compound & symmetry & system & theory & result & lab value \\
\hline
AgAl$_2$ & I4/mcm, No. 140 & - & r²SCAN & energy of formation 0.1 eV per atom & - \\
AsSc & Fm-3m, No. 225 & - & PET-OMat & rise of pressure for each kelvin at fixed volume and 300 K by a learned potential 2.94 MPa/K & - \\
hcp Mg & - & - & LDA & density of states within about 0.4 eV of the Fermi level 0.372 states/eV per atom & - \\
Bi$_2$Sb$_4$Te$_9$ & Cm, No. 8 & nanosheet, 1-layer & r2SCAN+D3(BJ) & cleavage energy 0.3 J/m² & - \\
post-perovskite F$_3$NaZn & Cmcm, No. 63 & - & r2SCAN, with polar phonons by Feynman's polaron & mass of the electrons' large polaron 1.287 mₑ & - \\
Co$_3$CuSn$_2$Zr$_2$ & P-4m2, No. 115 & double counting: fixed, kelvin: 600 & PBEsol+DMFT at 600 K with a fixed double counting, paramagnetic & paramagnet's gap by DMFT 0.0 eV; mass enhancement by DMFT 2.4; electronic heat capacity coefficient γ by DMFT, per formula unit 39.0 mJ/(mol K²); paramagnet's largest lasting local moment along one axis by DMFT 0.9 μB; largest instantaneous local moment along one axis by DMFT 1.53 μB & - \\
AlBP$_2$ & P3m1, No. 156 & uniaxial strain ε = +3% along [1-100] & LDA & energy relative to the unstrained cell 7.997 meV/atom; uniaxial stress, positive in tension 5.436 GPa & - \\
PdV$_7$ & Im-3m, No. 229 & - & PBE & net moment 0.0 μB per atom & - \\
CuGeLi$_2$ & F-43m, No. 216 & - & rVV10 & energy of formation -0.3 eV per atom & - \\
ordered Sc$_2$Se$_{0.5}$Te$_{2.5}$ & Cm, No. 8 & nanosheet, 2 layers thick & rev-vdW-DF2 & cleavage energy 0.4 J/m² & - \\
C$_2$HfTaV & R3m, No. 160 & - & PBEsol & resistivity times mean free path, ρλ (along c) 22.64 10⁻¹⁶ Ω m² & - \\
Cl$_2$In$_2$SeTe & Cm, No. 8 & - & r2SCAN, of the electrons alone, at long wavelengths & birefringence 0.356; refractive index 2.246 & - \\
AsPtSr & P6$_3$/mmc, No. 194 & - & PBEsol & phonon-limited resistivity at 300 K along the best direction 35.21 μΩ cm; ratio of the highest to the lowest resistivity by direction 10.15; phonon-limited resistivity at 77 K by Ziman's formula 10.77 μΩ cm; rise of the phonon-limited resistivity with temperature at 300 K 0.34 % per K; Drude lifetime of the electrons at 300 K 4.4 fs; plasma energy in PBEsol 4.72 eV & - \\
hcp La & P6$_3$/mmc, No. 194 & - & PBEsol & lattice constant a 3.657 Å; lattice constant c 5.942 Å; density 6.703 g/cm³; mean distance to the nearest neighbour 3.645 Å & La (hexagonal close packed, P63/mmc): density 6.145 g/cm³ (298 K) \\
B3 BeSe & - & uniaxial strain ∥ [110]: +2.4%, transverse dimensions constant & GFN1-xTB (tight binding) & energy relative to the unstrained cell 5.630 meV/atom; uniaxial stress, positive in tension 4.297 GPa & - \\
Hf$_2$Ni$_3$Si$_4$ & Cmce, No. 64 & - & PBE & volume 14 Å³ per atom & - \\